## rammelsbergite (nickel diarsenide) in Pnnm
DFT-PBE results
volume of the unit cell (6 atoms): 101.3 Å³
volume per atom: 16.88 Å³